Simulation summary

* Zn2Au4Sc3 (space group C2/m, No. 12): r²SCAN first-neighbor distance r(Au–Zn) 2.62 Å, first-neighbor distance r(Sc–Au) 2.81 Å
* MoNb2Zr (space group P4/mmm, No. 123): r²SCAN first-neighbor distance r(Nb–Mo) 2.77 Å, first-neighbor distance r(Zr–Nb) 3.02 Å
* CeBa2Cs3O6 (space group C2/m, No. 12): r²SCAN first-neighbor distance r(Ce–O) 2.26 Å, first-neighbor distance r(Ba–O) 2.70 Å, first-neighbor distance r(Cs–O) 3.00 Å
* Zr3Mn (space group Cmcm): r²SCAN first-neighbor distance r(Zr–Mn) 2.81 Å